Computed values

W0.5Mo0.5S2 (P63/mmc), random alloy | r²SCAN+rVV10 | mean first-shell distance R for W–S pairs 2.40 angstrom | mean first-shell distance R for Mo–S pairs 2.41 angstrom
MgTe1−xOx (x = 0.021) (P63mc, #186), random-alloy phase | r²SCAN+rVV10 | mean first-shell distance R for Mg–Te pairs 2.79 angstrom | mean first-shell distance R for Mg–O pairs 2.10 angstrom
GexSn1−xSe (x = 0.375) (Pnma, #62), random-alloy phase | r²SCAN+rVV10 | mean first-shell distance R for Ge–Se pairs 2.57 angstrom | mean first-shell distance R for Sn–Se pairs 2.76 angstrom
VxTi1−xTe2 (x = 0.476) (P-3m1, #164), random-alloy phase | r²SCAN+rVV10 | mean first-shell distance R for V–Te pairs 2.74 angstrom | mean first-shell distance R for Ti–Te pairs 2.75 angstrom
ZnTixGe1−xO3 (x = 0.625) (R-3, #148), random-alloy phase | DFT-r2SCAN | mean first-shell distance R for Ti–O pairs 1.97 angstrom | mean first-shell distance R for Ge–O pairs 1.91 angstrom
CdxZn1−xS (x = 0.5) (P63mc, #186), random-alloy phase | r²SCAN+rVV10 | mean first-shell distance R for Cd–S pairs 2.52 angstrom | mean first-shell distance R for Zn–S pairs 2.34 angstrom
BeTe1−xSx (x = 0.031) (F-43m, #216), random-alloy phase | DFT-r2SCAN | mean first-shell distance R for Be–Te pairs 2.45 angstrom | mean first-shell distance R for Be–S pairs 2.19 angstrom
AgInxBi1−xSe2 (x = 0.25) (R-3m, #166), random-alloy phase | DFT-r2SCAN | mean first-shell distance R for In–Se pairs 2.82 angstrom | mean first-shell distance R for Bi–Se pairs 2.95 angstrom